* tetragonal CuHg2BS4 [#82]: HSE06+SOC undoped electrical conductivity over relaxation time along the a axis at 900 K 0.0035 ×10¹⁸ per Ω m s, conductivity-to-relaxation-time ratio (undoped, c direction, 900 K) 0.0023 ×10¹⁸ per Ω m s
* trigonal TaNi2P2 [#164]: r2SCAN meta-GGA modulus of rigidity 67.5 GPa, E-modulus 182 GPa, Poisson's ratio ν 0.35, volumetric mass density 8.93 g cm⁻³, hydrostatic bulk modulus 203 GPa, A_U 0.71
* cubic Y3AlN [#221]: PBEsol+SOC near-Fermi-level density of states (DOS, window half-width ≈ 0.2 eV) 0.380 states/eV per atom
* monoclinic Rb3Pr2PmO6 [#12]: r2SCAN meta-GGA number of electrons in occupied 4p states per Rb atom 5.9, mean energy of the filled rubidium 4p states measured from the valence band edge -9.89 eV, number of electrons in occupied 5d states per Pr atom 1.3, mean energy of the filled praseodymium 5d states measured from the valence band edge -1.39 eV, number of electrons in occupied 5d states per Pm atom 1.3, mean energy of the filled promethium 5d states measured from the valence band edge -1.38 eV
* rhombohedral CdHgBe5S7 [#160]: DFT (PBEsol) (remark: without LO-TO splitting) ω_max(Γ) 654 1/cm
* tetragonal VAu [#123], +1.5% uniaxial strain along [001]: PBEsol+SOC near-Fermi-level density of states (DOS, window half-width ≈ 0.2 eV) 1.234 states/eV per atom, average v_F 3.348 10⁵ m/s
* rhombohedral La6AuN [#148]: r2SCAN meta-GGA plasma frequency 1.82 eV, r.m.s. Fermi speed 2.47 ×10⁵ m/s, electrical resistivity times electron MFP 39.9 ×10⁻¹⁶ Ω m², ħω_p,min 1.73 eV, ω_p,max 1.98 eV, ρλ product along the best axis 35.4 ×10⁻¹⁶ Ω m²
* monoclinic BaSrC2O6 [#6]: DFT-LDA E_form -2.6 eV/atom
* orthorhombic Al2In2PAsSb2 [#42], +2% uniaxial strain along [100], other dimensions held: HSEsol computed bandgap energy 1.0 eV
* non-crystalline zirconium magnesium strontium oxynitride (Zr0.8Mg0.12Sr0.08O1.643N0.105): r²SCAN+rVV10 (remark: a learned potential made the glass; this method failed its lab check; its conductivities tend to be low) κ_AF(100 K) 0.480 W/m·K, κ_AF(150 K) 0.683 W/m·K, κ_AF(200 K) 0.826 W/m·K, κ_AF(250 K) 0.925 W/m·K, κ_AF(400 K) 1.08 W/m·K, κ_AF(500 K) 1.12 W/m·K
* tetragonal SrAgTeF [#129]: GW (G0W0 from r²SCAN) computed E_g (direct) 2.58 eV, renormalisation factor Z at the valence-band maximum 0.79, CBM quasiparticle weight Z 0.81, computed SOC-corrected band gap 2.38 eV, computed smallest same-k valence-to-conduction gap with SOC 2.38 eV
* monoclinic Hf2ZrTiN4 [#12], +2% uniaxial strain along [100], other dimensions held: WC near-Fermi-level density of states (DOS, window half-width ≈ 0.2 eV) 0.371 states/eV per atom
* tetragonal Hf2CoCu [#123]: r2SCAN meta-GGA magnetic moment on the hafnium atom -0.22 μ_B, magnetic moment on the cobalt atom 1.49 μ_B, magnetic moment on the copper atom -0.08 μ_B
* SiC2N4 (110)/trigonal Si3N4 (10-10) interface: r²SCAN+rVV10 work of separation W_sep 0.892 J m⁻², shortest distance across the interface 1.72 angstrom, interface dipole potential step ΔV -0.477 eV
* tetragonal Ba4Bi3CuO12 [#139]: r²SCAN+U avg. Bader vol. (Ba) 23.2 Å3, avg. Bader vol. (Bi) 12.5 Å3, avg. Bader vol. (Cu) 9.7 Å3, avg. Bader vol. (O) 13.9 Å3
* hexagonal Sr7Au3 [#186], barium substituting for strontium (site 1 of 3), 3.57% Ba: rev-vdW-DF2 near-Fermi-level density of states (DOS, window half-width ≈ 0.4 eV) 0.746 states/eV per atom